| crystal | space group | theory | remark | result |
|---|---|---|---|---|
| triclinic In₅SnSb₃Te | P1, #1 | r2SCAN | - | volume of the unit cell 357.6 Å³; number of formula units Z 1 |
| stephanite (Ag₅SbS₄) | - | RPBE | it relaxed far from the starting structure | volume of the unit cell 1019 Å³; number of formula units Z 4 |
| trigonal Ti₂N | P3̄m1, #164 | MS-B86bl | - | volume of the unit cell (Z = 1) 37.42 Å³ |
| orthorhombic Al₃As₂P | Cmc2₁, #36 | PBE | - | volume of the unit cell (24 atoms) 541.7 Å³ |
| tetragonal SrTiN₂ | P4/nmm, #129 | HSE06 | - | volume of the unit cell (8 atoms) 115.0 Å³ |
| rhombohedral InB₃P₃Sb | R3m, #160 | SOGGA | - | volume of the unit cell (hexagonal axes) 380.6 Å³; number of atoms in the cell 24 |
| monoclinic FeCoSi₂ | P2₁, #4 | SevenNet-l3i5 (machine-learned potential) | - | volume of the unit cell 87.58 Å³; number of atoms in the cell 8 |
| orthorhombic TaTeSe | Pmma, #51 | r2SCAN+D4 | - | volume of the unit cell 302.6 Å³; number of atoms in the cell 12 |
| Cd2Pb2SeTe3 | Amm2 | SOGGA | - | volume of the unit cell 604.5 Å³; number of formula units Z 2; volume per atom 37.78 Å³ |
| Mg3MnTe4 | P-4m2 | r2SCAN+rVV10 | - | volume of the unit cell (8 atoms) 262.2 Å³ |
| trigonal WPt₃S₈ | P3̄m1, #164 | rev-vdW-DF2 | - | volume of the unit cell (12 atoms) 227.0 Å³; volume per atom 18.91 Å³ |
| SnGe3 | C2/m | PBEsol | - | volume of the unit cell (16 atoms) 411.8 Å³; volume per atom 25.74 Å³ |
| tetragonal BeZnSe₂ | P4̄m2, #115 | r2SCAN | - | volume of the unit cell 79.58 Å³; number of formula units Z 1 |
| cubic Hf₂Zr₆ON | Fm3̄m, #225 | vdW-DF3-opt1 | - | volume of the unit cell (Z = 4) 731.9 Å³; volume per atom 18.30 Å³ |
| CsNaPdTe2 | Imm2 | r2SCAN+rVV10 | - | volume of the unit cell (Z = 2) 342.7 Å³; volume per atom 34.27 Å³ |
| hexagonal TiNbAl | P6₃/mmc, #194 | WC | - | volume of the unit cell (6 atoms) 98.58 Å³ |
| AlB5P6 | P-62m | PBE+D3(BJ) | - | volume of the unit cell (Z = 1) 195.7 Å³ |
| D022 TaAl₃ | I4/mmm, #139 | PBE | - | volume of the unit cell (8 atoms) 127.9 Å³ |
| tetragonal Ba₂Mn₂OSe₂F₂ | I4/mmm, #139 | r2SCAN | - | volume of the unit cell 357.5 Å³; number of formula units Z 2; volume per atom 19.86 Å³ |
| LaCu5Si3 | Cmcm | r2SCAN | - | volume of the unit cell (36 atoms) 545.8 Å³; volume per atom 15.16 Å³ |
| Ga4OSe4 | P-3m1 | r2SCAN | - | volume of the unit cell 218.7 Å³; number of atoms in the cell 9 |
| hexagonal PbHgSeTe | P6̄m2, #187 | r2SCAN+rVV10 | - | volume of the unit cell (8 atoms) 304.3 Å³ |
| monoclinic GaSeF | C2/m, #12 | LDA | - | volume of the unit cell 216.7 Å³; number of atoms in the cell 12; volume per atom 18.06 Å³ |
| Ca3VSe4 | Pm-3m | PBEsol | - | volume of the unit cell (Z = 1) 186.3 Å³ |